First-principles data

r²SCAN run on gold, zirconium dissolved at low concentration (remark: it replaces Au) finished: dissolution energy from the elemental solute = -1.84 eV, ΔH_sol at saturation = 0.49 eV, relaxation volume ΔV_rel = 3.7 Å³ per solute atom, maximum binding energy between the solute and a neighbouring vacancy = -0.13 eV